First-principles data

## Pb<sub>3</sub>C<sub>2</sub>Ge (#156)
r²SCAN results
unit cell volume (12 atoms): 276.1 Å³
volume per atom: 23.01 Å³

## Y2NiGe6 (Cmmm)
r²SCAN results
cell volume V: 346.1 Å³
number of formula units Z: 2
volume per atom: 19.23 Å³

## Pt3NiAl4 (R3)
TPSS results
unit cell volume (hexagonal axes, 24 atoms): 338.3 Å³
volume per atom: 14.10 Å³

## lead aluminum zirconium selenide PbAl<sub>2</sub>ZrSe<sub>6</sub> (#121)
SevenNet-0 (machine-learned potential) results
volume of the conventional unit cell (Z = 2): 458.8 Å³

## NdCrOS<sub>2</sub> (#12)
r²SCAN results
unit-cell volume: 337.2 Å³
number of atoms in the cell: 20
volume per atom: 16.86 Å³

## Cu3Au-type TiPt<sub>3</sub>
LDA results
cell volume: 58.10 Å³
number of atoms in the cell: 4

## AlInPBi (Pmm2)
LDA results
cell volume V: 111.3 Å³
number of formula units Z: 1
volume per atom: 27.82 Å³

## Li2Cu2HfS4 (I-42m)
PBE results
volume of the unit cell (Z = 2): 369.7 Å³
volume per atom: 20.54 Å³

## calcium vanadium oxide Ca<sub>2</sub>VO<sub>3</sub> (#164)
r2SCAN+U results
conventional cell volume: 73.74 Å³
number of formula units Z: 1

## iridium nickel silicide IrNi<sub>3</sub>Si<sub>4</sub> (#6)
PBE results
cell volume (8 atoms): 103.1 Å³
volume per atom: 12.88 Å³

## Ba-Mg-Cu compound BaMgCu<sub>2</sub> (#12)
LDA results
volume of the unit cell (8 atoms): 181.7 Å³

## C15 ScIr<sub>2</sub> (#227)
vdW-DF2 results
cell volume V (24 atoms): 435.1 Å³